Computed values

At the r2SCAN+rVV10 level, Ag2HgBr3Cl (Cm) shows a conventional cell volume (Z = 2) of 366.0 Å³ and a volume per atom of 26.14 Å³.
According to PET-OMAD-S (machine-learned potential), Al₃CuPt (P3m1, no. 156) has a unit-cell volume of 76.52 Å³ and a number of formula units Z of 1.
According to r²SCAN, W₂U₂C₃ (C2/m, no. 12) has a volume of the conventional unit cell (14 atoms) of 201.0 Å³.
At the r²SCAN level, Zn₂Ag (Cm, no. 8) shows a conventional cell volume (Z = 4) of 181.9 Å³ and a volume per atom of 15.16 Å³.
According to GGA-PBE, Ga₂Fe₃Mo₃C₂ (P-4m2, no. 115) has a unit cell volume of 126.8 Å³, a number of atoms in the cell of 10 and a volume per atom of 12.68 Å³.
At the DFT-LDA level, octalithium plumbate (Li₈PbO₆) (R-3, no. 148) shows a cell volume (hexagonal axes, Z = 3) of 407.3 Å³ and a volume per atom of 9.051 Å³.
At the r²SCAN level, Pd₇LaO₁₂ (Im-3, no. 204) shows a volume of the conventional unit cell of 448.0 Å³, a number of formula units Z of 2 and a volume per atom of 11.20 Å³.
At the r²SCAN level, Rh₃Ru₃Ni₂Sc₈ (Pm-3m, no. 221) shows a conventional cell volume of 259.4 Å³ and a number of atoms in the cell of 16.
At the vdW-DF3-opt2 level, β-MgCl2 (P-3m1) shows a conventional cell volume of 65.94 Å³ and a number of atoms in the cell of 3.
According to r²SCAN, Ac₂Pb₂O₇ (Fd-3m, no. 227) has a unit cell volume (Z = 8) of 1412 Å³.
At the r2SCAN+U level, Mn₄CsO₈ (C2/m, no. 12) shows a unit cell volume of 421.5 Å³, a number of formula units Z of 2 and a volume per atom of 16.21 Å³.
According to DFT-LDA, InSc₆GaN₈ (C2/m, no. 12) has a unit cell volume of 349.2 Å³ and a number of formula units Z of 2.
At the DFT-LDA level, face-centered cubic metallic silver shows a conventional cell volume of 65.27 Å³ and a number of atoms in the cell of 4.
According to GGA-PBEsol, L10 ZnPd has a conventional cell volume of 27.46 Å³ and a number of formula units Z of 1.
According to GGA-PBEsol, Ni₃Pt (P6₃/mmc, no. 194) has a unit-cell volume (Z = 2) of 93.25 Å³ and a volume per atom of 11.66 Å³.
At the GGA-PBEsol level, Cs₃H₂F (Immm, no. 71) shows a cell volume of 346.0 Å³, a number of atoms in the cell of 12 and a volume per atom of 28.83 Å³.